Calculated properties

With r2SCAN, we obtain for Ba1 Cu2 Ge1 S4 (#121) a mean Bader atomic volume of barium of 25.1 Å^3, a mean Bader atomic volume of copper of 15.9 Å^3, a mean Bader atomic volume of germanium of 12.7 Å^3 and a mean Bader atomic volume of sulfur of 25.5 Å^3. With r2SCAN, we obtain for Bi2 Hf6 Rh1 (#189) a mean Bader atomic volume of hafnium of 18.3 Å^3, a mean Bader atomic volume of rhodium of 25.1 Å^3 and a mean Bader atomic volume of bismuth of 30.7 Å^3. Calculations on Ca3Fe2Ge3O12 garnet with r²SCAN+U yield a mean Bader atomic volume of calcium of 11.2 Å^3, a mean Bader atomic volume of iron of 7.5 Å^3, a mean Bader atomic volume of germanium of 7.9 Å^3 and a mean Bader atomic volume of oxygen of 13.5 Å^3. With r2SCAN, we obtain for ScRh2Sn2 (Pmmn) a mean Bader atomic volume of scandium of 10.7 Å^3, a mean Bader atomic volume of rhodium of 21.2 Å^3 and a mean Bader atomic volume of tin of 21.3 Å^3. With r²SCAN+rVV10, we obtain for (NH4)(N3O4) (P21/c) a mean Bader atomic volume of nitrogen of 9.8 Å^3, a mean Bader atomic volume of hydrogen of 2.5 Å^3 and a mean Bader atomic volume of oxygen of 14.3 Å^3. With r2SCAN, we obtain for orthorhombic barium vanadium sulfide (#36) a mean Bader atomic volume of barium of 26.7 Å^3, a mean Bader atomic volume of vanadium of 9.2 Å^3 and a mean Bader atomic volume of sulfur of 26.9 Å^3. Calculations on Ba2CuReO6 (R-3m) with r2SCAN yield a mean Bader atomic volume of barium of 22.3 Å^3, a mean Bader atomic volume of copper of 10.2 Å^3, a mean Bader atomic volume of rhenium of 8.6 Å^3 and a mean Bader atomic volume of oxygen of 12.6 Å^3. With r2SCAN, we obtain for LaMoN3 (R3c) a mean Bader atomic volume of lanthanum of 18.0 Å^3, a mean Bader atomic volume of molybdenum of 9.7 Å^3 and a mean Bader atomic volume of nitrogen of 12.7 Å^3. With r²SCAN+U, we obtain for Br8 Co2 Cs1 Pu1 (#148) a mean Bader atomic volume of cesium of 42.3 Å^3, a mean Bader atomic volume of cobalt of 14.2 Å^3, a mean Bader atomic volume of plutonium of 21.7 Å^3 and a mean Bader atomic volume of bromine of 39.9 Å^3. With r2SCAN, we obtain for NaLiCe2S4 (Imma) a mean Bader atomic volume of sodium of 9.4 Å^3, a mean Bader atomic volume of lithium of 4.5 Å^3, a mean Bader atomic volume of cerium of 20.1 Å^3 and a mean Bader atomic volume of sulfur of 34.7 Å^3. With r²SCAN+rVV10, we obtain for CsAg2P2Se6 (P-1) a mean Bader atomic volume of cesium of 38.1 Å^3, a mean Bader atomic volume of silver of 20.0 Å^3, a mean Bader atomic volume of phosphorus of 14.8 Å^3 and a mean Bader atomic volume of selenium of 33.2 Å^3. With r²SCAN+rVV10, we obtain for Au2 K1 Sb2 U1 (#164) a mean Bader atomic volume of potassium of 22.4 Å^3, a mean Bader atomic volume of uranium of 21.8 Å^3, a mean Bader atomic volume of gold of 27.9 Å^3 and a mean Bader atomic volume of antimony of 34.2 Å^3. Calculations on Fe3 Ge4 Mg2 (#69) with r2SCAN yield a mean Bader atomic volume of magnesium of 6.3 Å^3, a mean Bader atomic volume of iron of 15.0 Å^3 and a mean Bader atomic volume of germanium of 21.0 Å^3. With r2SCAN, we obtain for Mg3 Sc12 Zr1 (#123) a mean Bader atomic volume of scandium of 22.3 Å^3, a mean Bader atomic volume of magnesium of 26.1 Å^3 and a mean Bader atomic volume of zirconium of 45.9 Å^3. Calculations on Ba1 F7 W1 Zn1 (#14) with r²SCAN+U yield a mean Bader atomic volume of barium of 23.9 Å^3, a mean Bader atomic volume of zinc of 8.5 Å^3, a mean Bader atomic volume of tungsten of 13.6 Å^3 and a mean Bader atomic volume of fluorine of 13.4 Å^3. With r²SCAN+rVV10, we obtain for LiUO2(PO4)·4H2O (#85) a mean Bader atomic volume of lithium of 3.1 Å^3, a mean Bader atomic volume of uranium of 15.1 Å^3, a mean Bader atomic volume of hydrogen of 1.8 Å^3, a mean Bader atomic volume of phosphorus of 2.8 Å^3 and a mean Bader atomic volume of oxygen of 17.7 Å^3. With r²SCAN+rVV10, we obtain for Al1 La3 Mg1 Se7 (#173) a mean Bader atomic volume of lanthanum of 21.7 Å^3, a mean Bader atomic volume of magnesium of 5.8 Å^3, a mean Bader atomic volume of aluminum of 5.8 Å^3 and a mean Bader atomic volume of selenium of 33.3 Å^3. Calculations on Cu4 Ga1 Sn1 (#63) with r2SCAN yield a mean Bader atomic volume of copper of 12.6 Å^3, a mean Bader atomic volume of gallium of 13.8 Å^3 and a mean Bader atomic volume of tin of 21.2 Å^3. Calculations on MgZr(PO4)2·4H2O (#2) with r2SCAN yield a mean Bader atomic volume of magnesium of 4.6 Å^3, a mean Bader atomic volume of zirconium of 10.0 Å^3, a mean Bader atomic volume of hydrogen of 1.9 Å^3, a mean Bader atomic volume of phosphorus of 2.8 Å^3 and a mean Bader atomic volume of oxygen of 16.5 Å^3. Calculations on I4 K2 Mn1 (#11) with r²SCAN+U+rVV10 yield a mean Bader atomic volume of potassium of 23.4 Å^3, a mean Bader atomic volume of manganese of 16.1 Å^3 and a mean Bader atomic volume of iodine of 56.1 Å^3. With r2SCAN, we obtain for Ba2Au5Ge2 (P4/mmm) a mean Bader atomic volume of barium of 27.9 Å^3, a mean Bader atomic volume of gold of 30.7 Å^3 and a mean Bader atomic volume of germanium of 18.6 Å^3. With r²SCAN+rVV10, we obtain for yttrium(III) telluride (Y2Te3) (#12) a mean Bader atomic volume of yttrium of 16.3 Å^3 and a mean Bader atomic volume of tellurium of 46.6 Å^3. With r2SCAN, we obtain for Ca4 Hf4 O11 (#6) a mean Bader atomic volume of calcium of 12.2 Å^3, a mean Bader atomic volume of hafnium of 12.8 Å^3 and a mean Bader atomic volume of oxygen of 14.0 Å^3. Calculations on C2 S1 Sc4 Zn1 (#187) with r2SCAN yield a mean Bader atomic volume of scandium of 10.5 Å^3, a mean Bader atomic volume of zinc of 28.7 Å^3, a mean Bader atomic volume of carbon of 18.2 Å^3 and a mean Bader atomic volume of sulfur of 23.0 Å^3.